formula  symmetry  method  vibrational entropy at 50 K [J/(mol K)]  vibrational entropy at 100 K [J/(mol K)]  vibrational entropy at 200 K [J/(mol K)]  vibrational entropy at 298 K [J/(mol K)]  vibrational entropy at 600 K [J/(mol K)]  vibrational entropy at 1000 K [J/(mol K)]
Zn2GeSiN4  I-4  DFT (r2SCAN)  4.8  24.8  74.4  120.8  230.4  324.8